Calculated properties

When CrSnAsO₆ in #102 is calculated with r2SCAN+U, the rms displacement along one axis at 0 K (Cr) is 0.035 Å, the rms displacement along one axis at 0 K (Sn) is 0.029 Å, the rms displacement along one axis at 0 K (As) is 0.030 Å and the rms displacement along one axis at 0 K (O) is 0.051 Å.